Calculated properties

BaSrZn2Si2 (P-6m2) / r2SCAN / unit-cell volume: 608.2 Å³ / number of atoms in the cell: 24
K3P (P6_3/mmc) / TM / unit-cell volume (Z = 2): 274.0 Å³ / volume per atom: 34.25 Å³
Co2Al2Ge (P-3m1) / r2SCAN / unit-cell volume (Z = 1): 66.00 Å³
SnPr2S5 (Pbam) / r2SCAN / unit-cell volume: 358.6 Å³ / number of formula units Z: 2 / volume per atom: 22.41 Å³
PtZrSb2Cl2 (P2/m) / PBE / unit-cell volume (6 atoms): 157.2 Å³
ScLaTe3 (P3m1) / PBE+D3(BJ) / unit-cell volume: 189.2 Å³ / number of formula units Z: 1 / volume per atom: 37.85 Å³
KZn7Pd7TaF48 (P1) / r2SCAN0 / unit-cell volume: 803.2 Å³ / number of atoms in the cell: 64
TiS (P63/mmc) / TPSS / unit-cell volume: 59.08 Å³ / number of atoms in the cell: 4
rock-salt HfN (Fm-3m) / PET-MAD-S 1.6 (machine-learned potential) / unit-cell volume (8 atoms): 92.95 Å³
In6Hf (Fm-3m) / rMS-RPBEl / unit-cell volume: 703.3 Å³ / number of atoms in the cell: 28
Mg3Sb2 (P-3m1) / MS2 / unit-cell volume: 129.7 Å³ / number of formula units Z: 1
Ag2Ba2O5 (Pbam) / r2SCAN / unit-cell volume (Z = 2): 279.5 Å³ / volume per atom: 15.53 Å³
SnFeNiAgO5 (Cmc2_1) / r2SCAN+U / unit-cell volume: 407.9 Å³ / number of formula units Z: 4
AlGa4InSc2As8 (Pm) / HSE06 / unit-cell volume: 401.0 Å³ / number of formula units Z: 1
NbCoGa2 (P4/mmm) / HSE12s (remark: doubtful) / unit-cell volume: 59.96 Å³ / number of formula units Z: 1
Ba2N (R-3m) / PET-OMat-S (machine-learned potential) / unit-cell volume (hexagonal axes): 328.8 Å³ / number of formula units Z: 3
Bi2MnS4 (R-3m) / rev-vdW-DF2 / unit-cell volume (hexagonal axes, 21 atoms): 491.1 Å³ / volume per atom: 23.39 Å³
AlB2-type ScB2 (P6/mmm) / TM / unit-cell volume (3 atoms): 29.79 Å³
ordered Cs0.5Na0.5AgTe (P-3m1) / r2SCAN+rVV10 / unit-cell volume: 181.6 Å³ / number of atoms in the cell: 6
ordered Hg0.6Zn0.4Te (I-4m2) / LDA / unit-cell volume: 623.5 Å³ / number of atoms in the cell: 20 / volume per atom: 31.18 Å³
PtCoTi (Cmcm) / r2SCAN / unit-cell volume: 165.0 Å³ / number of atoms in the cell: 12 / volume per atom: 13.75 Å³
CdS (R3m) / PBEsol / unit-cell volume (hexagonal axes, Z = 12): 592.8 Å³
double perovskite WZnBa2O6 / PBEsol / unit-cell volume (40 atoms): 530.9 Å³
CsTiI2Cl (Cmcm) / r2SCAN+U+rVV10 / unit-cell volume (20 atoms): 723.8 Å³ / volume per atom: 36.19 Å³